DFT results

[r²SCAN+rVV10] monoclinic Ba2GeTe5 (No. 8): nearest-neighbour bond length d(Ge–Te) = 2.58 Å, NN Te–Te separation = 2.74 Å, nearest-neighbour bond length d(Ba–Te) = 3.58 Å
[r²SCAN+rVV10] Cs2Gd7SiCl18 (R-3): saturation magnetisation μ_0M_s = 0.11 T
[r²SCAN + spin-orbit coupling] orthorhombic C4H7InO5 (No. 63), electron transport: 900 K Seebeck coefficient when doped to 1e+18 carriers per cubic centimeter = -616 μV K⁻¹, 900 K Seebeck coefficient when doped to 1e+19 carriers per cubic centimeter = -418 μV K⁻¹, 900 K Seebeck coefficient when doped to 1e+20 carriers per cubic centimeter = -228 μV K⁻¹, 900 K Seebeck coefficient when doped to 1e+21 carriers per cubic centimeter = -80 μV K⁻¹
[r²SCAN and r²SCAN+rVV10] monoclinic PdSe2O5 (No. 15): static dielectric constant = 7.0
[r²SCAN + spin-orbit coupling] HP-cesium pentaborate: r2SCAN+SOC band gap = 6.76 eV
[RPBE] orthorhombic CoNi3 (No. 65), (110) surface plane: RPBE ΔE_ads(*O) = 0.08 eV
[r²SCAN+rVV10] orthorhombic RbNa2P (No. 59): mean atomic volume = 29.2 Å³/atom
[r²SCAN+rVV10] monoclinic lithium hydrogen sulfate (LiHSO4) (No. 14): average phonon frequency of the Li atoms = 396 cm⁻¹, average phonon frequency of the H atoms = 1623 cm⁻¹, average phonon frequency of the S atoms = 684 cm⁻¹, average phonon frequency of the O atoms = 510 cm⁻¹
[r²SCAN] monoclinic BaRhSn (No. 12): reflectance at 450 nm = 41 %, reflectance at 550 nm = 47 %, reflectance at 633 nm = 52 %, reflectance at 650 nm = 52 %
[r²SCAN] cubic cesium hexafluoroscandate (Cs3ScF6) (No. 225), at the lattice parameters of Rb3ScF6: calculated min. direct gap = 7.684 eV
[r²SCAN] SrCuF4 (I41/a): formation energy = -2.98 eV/atom
[r²SCAN+rVV10 with HSE06 band edges] SnO2 (100) [P4_2/mnm]/KNbO3 (010) [Amm2] heterointerface: barrier height for holes going from SnO2 to KNbO3 = -0.295 eV, barrier height for electrons going from KNbO3 to SnO2 = -0.733 eV
[r²SCAN] monoclinic Cu6Au2Zn (No. 12): mean atomic volume = 13.5 Å³/atom
[r²SCAN+rVV10 with HSE06 band edges] Pnma BiCuS2(001) on Pnnm In4Se3(010): barrier height for holes going from BiCuS2 to In4Se3 = -0.83 eV
[HSE] monoclinic KAgMgS2 (No. 13): calculated smallest direct band-gap energy E_g,dir = 3.20 eV, calculated energy gap including spin-orbit interaction = 3.17 eV
[r²SCAN+rVV10] Fm-3m Ca(111) on Pm-3n Mo3Ge(111): work of interfacial separation = 2.56 J/m², shortest film–substrate distance = 2.89 Å, interfacial contact potential = -1.44 eV
[r²SCAN] skutterudite Co2Ge3S3: strongest IR peak position = 254 cm⁻¹, band strength A of the most intense IR absorption = 388 km/mol, combined IR intensity of all vibrational modes = 2710 km/mol, highest LO frequency of the IR-active modes = 385 cm⁻¹
[r²SCAN] orthorhombic La6Si2Sb (No. 71): Fermi-level density of states = 0.74 per eV per atom
[AM05] L12 ScPt3 (Pm-3m): a = 3.944 Å; vs experimental value: a = 3.954 Å (Cu3Au type)
[PET-OMAD-S+D3(BJ) (machine-learned potential)] MgZn7O8 (Cm), -0.8% biaxial strain in the (100) plane: elastic strain energy = 0.769 meV/atom, half-trace of the in-plane stress tensor (compression negative) = -1.311 GPa
[r²SCAN] trigonal SrBiRhO6 (No. 163): absolute value of eQV_zz/h at the bismuth nucleus = 179 MHz, Bi NQR frequency ν_NQR (highest line) = 29.8 MHz, electric field gradient V_zz at Rh = -4.48 ×10²¹ V/m², electric field gradient asymmetry η at the rhodium nucleus = 0.08, electric field gradient V_zz at O = -8.25 ×10²¹ V/m², electric field gradient asymmetry η at the oxygen nucleus = 0.84
[r²SCAN+rVV10] monoclinic C6H9ClINO (No. 14): nearest-neighbour bond length d(H–O) = 0.98 Å, nearest-neighbour bond length d(H–N) = 1.04 Å, nearest-neighbour bond length d(C–H) = 1.08 Å, NN C–C separation = 1.39 Å, nearest-neighbour bond length d(C–I) = 2.10 Å, nearest-neighbour bond length d(H–Cl) = 2.14 Å
[r²SCAN] Sr3LaScN4 (Cm): density = 4.77 g/cc, formation energy with respect to competing phases = 170 meV/atom, cohesive energy of the solid = 4.64 eV/atom
[GGA-PBEsol] monoclinic Y4AsP2Se (No. 10), biaxial ε_∥ = -0.75%, (001) plane: mean atomic volume = 22.5 Å³/atom